Simulation summary

KTP-type RbTiO(PO4) by RPBE -> volume of the unit cell 960.0 Å³, number of atoms in the cell 64
HoRu2Ge2 in I4/mmm by PET-OMat-S (machine-learned potential) -> volume of the conventional unit cell (10 atoms) 178.2 Å³, volume per atom 17.82 Å³
Al2PAs in Pmn21, #31 by PBEsol+D3(BJ) -> conventional cell volume 169.3 Å³, number of formula units Z 2, volume per atom 21.16 Å³
FeCoSi in Pnma by DFT-HSE06 -> cell volume V 137.9 Å³, number of formula units Z 4
NiGeO3 in Cmcm, #63 by DFT-r2SCAN -> volume of the conventional unit cell 188.3 Å³, number of formula units Z 4, volume per atom 9.413 Å³
Pb2Cu2O7 in Fd-3m, #227 by r²SCAN+U -> cell volume V 990.9 Å³, number of atoms in the cell 88
Ti2SnO6 in P-31m, #162 by DFT-r2SCAN -> conventional cell volume 96.75 Å³, number of atoms in the cell 9, volume per atom 10.75 Å³
Cu2GeSe3 in Cc by DFT-PBEsol -> unit cell volume 507.3 Å³, number of atoms in the cell 24, volume per atom 21.14 Å³